Computed values

Ca4OCl6 (P6_3mc, hexagonal) was studied in DFT-r2SCAN, where its energy separation between the two highest valence bands equals 0.00 eV.

ordered MgIn0.5Al0.5F4 (C2/m, monoclinic) was studied in DFT-r2SCAN, where its energy separation between the two highest valence bands equals 2.90 eV.

Within DFT-r2SCAN, Cu2HfSe3 (C2/m, monoclinic) is found to have an energy separation between the two highest valence bands of 0.02 eV.

C12H4Br4O2 (P2_1/c, monoclinic) was studied in r2SCAN+rVV10, where its energy separation between the two highest valence bands equals 0.00 eV.

Within DFT-r2SCAN, BaMg(SeO4)2 (R-3, rhombohedral) is found to have an energy separation between the two highest valence bands of 0.00 eV.

Within DFT-r2SCAN, Ba8CaB6N12 (Pm-3m, cubic) is found to have an energy separation between the two highest valence bands of 0.00 eV.

Within DFT-r2SCAN, BaVSbO6 (P-31c, trigonal) is found to have an energy separation between the two highest valence bands of 0.00 eV.

CaVO2(PO4) (P2_1/c, monoclinic) was studied in DFT-r2SCAN, where its energy separation between the two highest valence bands equals 0.00 eV.

Within DFT-r2SCAN, BiTa2O6F (Imma, orthorhombic) is found to have an energy separation between the two highest valence bands of 0.00 eV.

Within r2SCAN+rVV10, Cs2AgBiBr6 double perovskite is found to have an energy separation between the two highest valence bands of 0.60 eV.

Tl2TiCl2F4 (C2/m) was studied in DFT-r2SCAN, where its energy separation between the two highest valence bands equals 0.32 eV.

Within DFT-r2SCAN, Sn2P2S6 (P21/c) is found to have an energy separation between the two highest valence bands of 0.00 eV.

SrCu2F8 (I422, tetragonal) was studied in DFT-r2SCAN, where its energy separation between the two highest valence bands equals 0.04 eV.

C4H7NO2S (P2_12_12_1, orthorhombic) was studied in r2SCAN+rVV10, where its energy separation between the two highest valence bands equals 0.00 eV.

Within DFT-r2SCAN, CaAg2(SeO3)2 (C2/m, monoclinic) is found to have an energy separation between the two highest valence bands of 0.18 eV.